{"formula": "kesterite-type Cu2ZnGeTe4", "case": "(001) plane strained biaxially by -1.5%", "xc": "PBEsol", "min. optical phonon freq. at Γ (imag. as negative) [1/cm]": 52.32}